{"formula": "chalcopyrite CuGaSe2", "sg": "I-42d", "xc": "DD-r2SCANH with spin-orbit coupling", "computed band gap [eV]": 1.20, "experimental value": "band gap = 1.6 eV"}
{"formula": "trigonal InAl2P3", "sg": "P3m1", "case": "(11-20) surface plane, 4.0 Å thick film", "xc": "DFT-PBEsol", "mean nearest-neighbour (NN) spacing [angstrom]": 2.332, "z_max − z_min of the slab's atomic positions [angstrom]": 2.683, "shortest interatomic distance d_min [angstrom]": 2.294}